Compound; Space group; Case; Theory; Remark; Result; measured
Zr₃Sb; I4̄, No. 82; -; r2SCAN; -; calculated E_g 0.00 eV; -
Ni₅PtAl₆; Cmmm, No. 65; -; r2SCAN; -; average interband ε₂ between 800 and 2500 nm 9.0; -
RuPt₂Al₄; R3̄m, No. 166; -; r2SCAN; -; "mean Bader atomic volume of ruthenium 20.2 Å^3; mean Bader atomic volume of platinum 31.3 Å^3; mean Bader atomic volume of aluminum 5.7 Å^3"; -
Sc₂IrCo; Fm3̄m, No. 225; (110) facet, 4.4 Å thick; BEEF-vdW; doubtful: it includes the strain energy of another functional's geometry; surface energy per unit area 1.70 J/m^2; -
Mg₂Sn₂SbP₃; C2, No. 5; -; r2SCAN+rVV10; -; "lattice thermal conductivity along the a axis at 300 K from the Boltzmann transport equation with r2SCAN 11.64 W/mK; lattice thermal conductivity along the b axis at 300 K (BTE, r2SCAN) 9.67 W/mK; lattice thermal conductivity κ_L in the c direction at 300 K from the phonon BTE with the r2SCAN functional 11.29 W/mK; mean free path above which phonons carry half of the heat at 300 K (Boltzmann transport, r²SCAN) 215.3 nm; isotropic average of the lattice thermal conductivity tensor at 300 K without isotopic disorder (phonon Boltzmann equation, r2SCAN meta-GGA) 11.16 W/mK; Γ_4ph/Γ_total of heat-carrying phonons at 300 K (r2SCAN, BTE) 9.0 %"; -
Ca₄PuZr₃N₈; R3̄m, No. 166; -; r2SCAN; -; N(E_F) with SOC 0.011 per eV per atom; -
BaPdZn; P213; -; r2SCAN; -; "magnitude of the Pd quadrupole coupling constant 148 MHz; highest zero-field quadrupole resonance frequency of the Pd nuclei 44.4 MHz; EFG tensor eigenvalue V_zz for Zn 6.74 ×10²¹ V/m²; Zn quadrupolar asymmetry parameter η_Q 0.00; magnitude of the Zn quadrupole coupling constant 19.9 MHz; highest zero-field quadrupole resonance frequency of the Zn nuclei 5.97 MHz"; -
PdSbAs; Pmn2₁, No. 31; -; PET-OMat-S (machine-learned potential); doubtful: it relaxed to a cell whose proportions differ from the given one's by over 8%; ΔE_f -0.30 eV per atom; -
Cd0.636Ge0.364Se; P63mc; random alloy; r2SCAN+rVV10; The cell didn't keep the structure that is given, since its atoms moved up to 2.4 Å from their sites, so its values are those of a distorted form; "ΔE_mix 21.0 meV/atom; regular-solution coefficient of the mixing energy 0.182 eV per shared site; density 5.39 g/cm³; V/V_Vegard − 1 -4.1 %"; -
Sc₂CuSe; Cmcm, No. 63; (001) facet, 11.6 Å thick; r2SCAN; -; N(E) within ~0.2 eV of E_F 0.547 states/eV per atom; -
GeSe/PbI₂ heterobilayer; -; -; r2SCAN+rVV10; -; "interlayer adhesion energy 12.77 meV/Å²; d_interlayer 3.474 Å; interface dipole 0.09 eV"; -
La2CuP2O; C2/m; at 300 K; r2SCAN; -; "median v_g of heat-carrying phonons along the direction of lowest κ 1.8 km/s; median lifetime of heat-carrying phonons along the direction of lowest thermal conductivity 15 ps"; -
Zr₄Co₂N; Fd3̄m, No. 227; -; r2SCAN; -; "Zr-4d N(E_F) per eV per Zr atom 0.48; Co-3d N(E_F) per eV per Co atom 0.60; N-2p N(E_F) per eV per N atom 0.042"; -
HfS2; R-3m; -; r2SCAN+rVV10; -; "vibrational free energy F_vib at T = 50 K 39 meV/atom; vibrational free energy F_vib at T = 100 K 36 meV/atom; vibrational free energy F_vib at T = 200 K 19 meV/atom; vibrational free energy F_vib at T = 298 K -7 meV/atom; vibrational free energy F_vib at T = 600 K -128 meV/atom; vibrational free energy F_vib at T = 1000 K -348 meV/atom"; -
SnO₂(100) on a TbN(100) substrate; -; -; r2SCAN+rVV10; -; "work of interfacial separation 0.99 J/m^2; minimum atom–atom distance between film and substrate 2.41 Å; interface dipole 2.23 eV"; -
TiRhAu; Imm2, No. 44; -; r2SCAN; -; "stiffness coefficient c11 230 GPa; stiffness coefficient c12 194 GPa; stiffness coefficient c13 130 GPa; stiffness coefficient c22 226 GPa; stiffness coefficient c23 158 GPa; stiffness coefficient c33 232 GPa"; -
Y4Pd15Sb; P4/mmm; -; r2SCAN; -; "Y-4d N(E_F) per eV per Y atom 0.26; Pd-4d N(E_F) per eV per Pd atom 0.11; Sb-5s N(E_F) per eV per Sb atom 0.025; Sb-5p N(E_F) per eV per Sb atom 0.38"; -
YCrGeO₅; Pbam, No. 55; -; r2SCAN+U; -; electron band mass 1.20 m0; -
KClO₃; I4̄3m, No. 217; -; r2SCAN; -; "density 2.40 g/cm³; E_compound − E_competing phases 73 meV/atom; cohesive energy (E_coh) 2.97 eV per atom"; KClO3 (P21/m): density 2.3 g/cm³ (293 K, from specific gravity)
ZnIn₂Te₂S₂; P1, No. 1; p-type carriers; r2SCAN + SOC; -; "Seebeck coefficient (1e+18 cm⁻³ doping, 600 K) 568 μV/K; Seebeck coefficient (1e+19 cm⁻³ doping, 600 K) 372 μV/K; Seebeck coefficient (1e+20 cm⁻³ doping, 600 K) 192 μV/K; Seebeck coefficient (1e+21 cm⁻³ doping, 600 K) 75 μV/K"; -
Ba₄GdPd₃O₁₂; C2/m, No. 12; -; r2SCAN; -; "(ρλ)_max (worst transport axis) 143 ×10⁻¹⁶ Ω m²; degree of spin polarization of the current 98 %"; -
SrPd₃Bi₃; P6₃/m, No. 176; -; r2SCAN+rVV10; -; "Sr-4d N(E_F) per eV per Sr atom 0.34; Pd-4d N(E_F) per eV per Pd atom 0.28; Bi-6s N(E_F) per eV per Bi atom 0.049; Bi-6p N(E_F) per eV per Bi atom 0.75"; -
AlPO₄; P4̄m2, No. 115; -; r2SCAN; -; ΔE_f -2.66 eV per atom; AlPO4 (phase not stated): formation enthalpy -1733.8 kJ/mol (single crystal, 298 K)
TiAlN₂(001) [rock salt (100)] on a CrB(010) substrate; -; -; r2SCAN+rVV10; -; "work of interfacial separation 6.70 J/m^2; minimum atom–atom distance between film and substrate 2.02 Å; work function of TiAlN₂ minus that of CrB -2.64 eV"; -
Pb₂MgUO₆; P2₁/c, No. 14; -; r2SCAN shifted to the HSE06 gap; -; "long-wavelength limit of the optical refractive index n_∞ 2.29; optical dielectric constant 5.27; real refractive index (589 nm) 2.39; Δn(λ → ∞) 0.076; birefringence at a wavelength of 589 nm 0.083; Abbe coefficient 18"; -
Cs₄Na₄Tl₄BiSb₃; R3m, No. 160; -; SOGGA; doubtful: it includes the strain energy of another functional's geometry; ΔE_f -0.25 eV per atom; -
La₂Co₄Ge₃As; Amm2, No. 38; fixed La₂Co₄Sb₃As cell; PBEsol; -; net spin moment 0.29 μB per atom; -
MgCd2S3; Immm; P substituting for S (site 2 of 2), 1 in 15; PBEsol; -; "calculated maximum bandgap in the neighbourhood of the Fermi energy 0.211 eV; calculated E_LUMO − E_HOMO 0.000 eV"; -
Ba2ZnSi; P21/m; -; r2SCAN; -; (ρλ)_max (worst transport axis) 133 ×10⁻¹⁶ Ω m²; -
C16H11ClN2O4; P-1; -; r2SCAN+rVV10; -; calculated E_g 2.34 eV; -
mullite-type Bi₂Al₄O₉; -; aluminum self-interstitial (Alᵢ); DD-RSH-CAM; further charges may be stable; "triple donor level (3+/2+) above E_v 3.73 eV; triple donor level (3+/2+) below E_c 1.49 eV; double donor level (2+/+) above E_v 3.79 eV; double donor level (2+/+) below E_c 1.44 eV"; -
KRuH₂Br₈; C2/m, No. 12; -; r2SCAN+rVV10; -; V/N 27.9 Å^3/atom; -